Simulation summary

According to DFT (r2SCAN), BaNi2In5 (space group Immm, No. 71) has an unsigned quadrupole coupling constant (QCC) of Ni of 1.99 MHz and a frequency of the uppermost Ni NQR line of 1.07 MHz.

According to rVV10, WRe2S5Te (space group Cm, No. 8) has a volume of 20.1 Å^3/atom.

At the HSE12 level, Ba2PdGe (space group R3m) shows a calculated bandgap energy of 0.00 eV.

At the DFT (r2SCAN) level, Y5InGa2 (space group I4/mcm, No. 140) shows an unsigned quadrupole coupling constant (QCC) of Ga of 20.6 MHz and a frequency of the uppermost Ga NQR line of 10.6 MHz.

At the DFT (r2SCAN) level, V6ZnGa2 (space group P-1, No. 2) shows a heat of formation of -0.14 eV/atom.

At the TM level, V3Al (space group P4/mmm) shows a volume of 13.7 Å^3/atom.

At the r²SCAN+U level, TiTaO4 (space group C2, No. 5) shows a volume of 11.4 Å^3/atom.

At the SCAN+rVV10 level, NaTiSe2 (space group I-4m2) shows a heat of formation of -1.12 eV/atom.

According to r²SCAN+rVV10, face-centered cubic Pd(111) on top of monoclinic CuNbO3(021) (remark: this method failed a lab check: work of separation) has a work per unit area to separate the interface into two free surfaces of 1.04 J/m2.

According to DFT (r2SCAN), Fe2Ni8Ir (space group C2/m, No. 12) has a total DOS at the Fermi energy calculated with SOC of 0.85 per eV per atom and an atomization energy per atom with SOC of 4.80 eV/atom.

At the DFT (r2SCAN) level, Zr2PTe (space group R3m, No. 160) shows a CIELAB lightness L* of 69, a redness (a*) of 3, a CIE 1976 b* coordinate of 4 and a C* value in CIELAB color space of 5.

At the r²SCAN+rVV10 with HSE06 band edges level, the cubic ZnTe(110)/cubic InAs(110) interface (remark: this method missed its lab check) shows a conduction-band edge of ZnTe above that of InAs of 1.60 eV.